At the r²SCAN with HSE06 band edges level, the VSb2/InP(110) contact (remark: this method failed its lab check) shows an n-type SBH of 0.32 eV and a p-type SBH of 1.02 eV. At the r²SCAN with HSE06 band edges level, a Te monovacancy in monoclinic Na2Te2O5 (sodium ditellurite) [C2/c, #15] (Wyckoff position 8f (0.06, 0.5, 0.18), at the chemical potential limit most favorable to the defect) shows an E_f(q = +1, EF = E_VBM) of 2.46 eV, an E_f(q = -2, EF = E_VBM) of 5.43 eV, an E_f(q = -3, EF = E_VBM) of 8.52 eV and an E_f(q = -4, EF = E_VBM) of 11.94 eV. At the r²SCAN level, Pd8P2Te [C2/m] (remark: metallic, and in good metals electrons carry most of the heat) shows a bulk modulus divided by modulus of rigidity of 4.61, a longitudinal sound velocity of 4.26 km s⁻¹, a shear-wave speed cs of 1.75 km s⁻¹, a vm of 1.98 km s⁻¹, a Debye temperature TD of 236 K and a glass limit of κ_lat of 0.69 W/(m·K). At the LDA level, a sheet of CaTlSCl (two layers, parallel, Tl over S) (remark: doubtful) shows an electron affinity of 6.2 eV. At the HSE06 level, rhombohedral Mg2SSe [R-3m, #166] (+1% equibiaxial strain in (0001), other strain components zero) shows a theoretical bandgap energy of 2.9 eV. At the Meep, on r²SCAN level, NaCl-type yttrium antimonide shows a wire-grid extinction ratio (ER) at λ = 365 nm of 27.2 dB and a 365 nm transmittance as a wire-grid polarizer of 66 %. According to r²SCAN, hexagonal CaRh2Ge [P6_3/mmc, #194] has an absorption cross section per particle volume (C_abs/V) for a small sphere immersed in water, 400 to 700 nm of 22 μm²/μm³ and an absorption cross section per particle volume (C_abs/V) for a small sphere immersed in water, 700 to 1350 nm of 4.2 μm²/μm³. At the r²SCAN level, orthorhombic Sr2PtO4 [Pbam, #55] shows a bulk modulus divided by modulus of rigidity of 2.24, a longitudinal sound velocity of 4.97 km s⁻¹, a shear-wave speed cs of 2.63 km s⁻¹, a vm of 2.94 km s⁻¹, a Debye temperature TD of 361 K and a glass limit of κ_lat of 0.97 W/(m·K). According to r²SCAN+rVV10 with HSE06 band edges, the CdZnTe2(100) [zincblende (110)]/zinc-blende BN(110) interface has a band offset VBM(CdZnTe2) − VBM(BN) of 2.47 eV and a band offset CBM(CdZnTe2) − CBM(BN) of -1.80 eV. At the r²SCAN level, BaTa2O6 [P-31m] (remark: without LO-TO splitting) shows a maximum zone-center phonon frequency (no LO-TO splitting) of 774 cm-1. At the r²SCAN level, tetragonal Ti2CoNi [I4/mmm, #139] shows a bulk modulus B0 of 166 GPa. According to HISS, cubic TaIr7 [Fm-3m, #225] has an electronic DOS in a window of about ±0.4 eV centered on the Fermi energy of 0.509 states/eV per atom.